r2SCAN shifted to the HSE06 gap gives triclinic KGdMo2O8 a direct absorption edge (α = 1 μm⁻¹) of 4.99 eV, a computed E_onset − E_g of 0.07 eV, a direct absorption edge (α = 10 μm⁻¹) of 5.17 eV, a coefficient of direct absorption for 589 nm light of 0.00 per μm and a limiting efficiency of a 0.5-micrometre-thick solar cell based on the direct absorption spectrum of 0.0 %.

r2SCAN shifted to the HSE06 gap predicts that K3CuPd2F9 [C2/m] has a direct absorption edge (α = 1 μm⁻¹) of 3.11 eV, a computed E_onset − E_g of 0.01 eV, a direct absorption edge (α = 10 μm⁻¹) of 3.39 eV, a coefficient of direct absorption for 589 nm light of 0.00 per μm and a limiting efficiency of a 0.5-micrometre-thick solar cell based on the direct absorption spectrum of 3.3 %.

r2SCAN+rVV10 shifted to the HSE06 gap predicts that C12H12O4 [C2/m] has a direct absorption edge (α = 1 μm⁻¹) of 6.16 eV, a computed E_onset − E_g of 0.13 eV, a direct absorption edge (α = 10 μm⁻¹) of 6.89 eV, a coefficient of direct absorption for 589 nm light of 0.00 per μm and a limiting efficiency of a 0.5-micrometre-thick solar cell based on the direct absorption spectrum of 0.0 %.

r2SCAN shifted to the HSE06 gap gives Na2SrNpF8 [I-4m2] a direct absorption edge (α = 1 μm⁻¹) of 6.98 eV, a computed E_onset − E_g of 2.86 eV, a direct absorption edge (α = 10 μm⁻¹) of 7.16 eV, a coefficient of direct absorption for 589 nm light of 0.00 per μm and a limiting efficiency of a 0.5-micrometre-thick solar cell based on the direct absorption spectrum of 0.0 %.

r2SCAN+rVV10 shifted to the HSE06 gap predicts that C14H18Cl2N6O6 [P-1] has a direct absorption edge (α = 1 μm⁻¹) of 4.45 eV, a computed E_onset − E_g of 0.07 eV, a direct absorption edge (α = 10 μm⁻¹) of 4.64 eV, a coefficient of direct absorption for 589 nm light of 0.00 per μm and a limiting efficiency of a 0.5-micrometre-thick solar cell based on the direct absorption spectrum of 0.0 %.

r2SCAN+rVV10 shifted to the HSE06 gap predicts that RaPb2(CO3)2F2 [R-3m] has a direct absorption edge (α = 1 μm⁻¹) of 5.42 eV, a computed E_onset − E_g of 0.02 eV, a direct absorption edge (α = 10 μm⁻¹) of 5.42 eV, a coefficient of direct absorption for 589 nm light of 0.00 per μm and a limiting efficiency of a 0.5-micrometre-thick solar cell based on the direct absorption spectrum of 0.0 %.

r2SCAN+rVV10 shifted to the HSE06 gap predicts that C26H36Br2N4O6 [P-1] has a direct absorption edge (α = 1 μm⁻¹) of 4.16 eV, a computed E_onset − E_g of 0.10 eV, a direct absorption edge (α = 10 μm⁻¹) of 4.21 eV, a coefficient of direct absorption for 589 nm light of 0.00 per μm and a limiting efficiency of a 0.5-micrometre-thick solar cell based on the direct absorption spectrum of 0.0 %.

r2SCAN+rVV10 shifted to the HSE06 gap predicts that C18H32N8O2 [P-1] has a direct absorption edge (α = 1 μm⁻¹) of 4.38 eV, a computed E_onset − E_g of 0.75 eV, a direct absorption edge (α = 10 μm⁻¹) of 4.46 eV, a coefficient of direct absorption for 589 nm light of 0.00 per μm and a limiting efficiency of a 0.5-micrometre-thick solar cell based on the direct absorption spectrum of 0.1 %.